Compound & Case & Theory & Distance of the deepest charge transition level from the closer band edge, calculated with HSE06 [eV] \\
\hline
karrooite (magnesium dititanate) & vanadium replacing magnesium & the study of a defect in HSE06 (with r²SCAN's lattice and size correction) & 2.11 \\